Simulation summary

Crystal  Symmetry  Case  Theory  Na vacancy migration barrier along the lowest-energy path (HSE06) [eV]
Na6OTe2  P-3m1  ion: Na, by: vacancy, directions: 1  a search for hops corrected in HSE06 (with a learned potential, which alone relaxed some or all structures)  0.10